Computed values

## Pt₃Y₂Ca in P4/mmm, on the lattice of CaSc2Pt3
optB88-vdW results
computed energy gap: 0.00 eV

## tellurium in P3₁21
dielectric-dependent hybrid r2SCAN results
electronic band gap calculated with SOC: 0.27 eV
experimental value: Te (hexagonal, P3121): band gap = 0.33 eV

## H₄SnNI₃ in R3
r2SCAN+rVV10 results
V/N: 26.7 Å^3/atom

## Ca(SCN)2 in C2/c, interstitial Ca, in equilibrium with the phases into which the crystal would decompose
r2SCAN with HSE06 band edges results
remark: further charges may be stable
E_form at the VBM (q = +2): -0.68 eV
E_form at the VBM (q = +1): 2.17 eV
E_form at the VBM (q = 0): 4.24 eV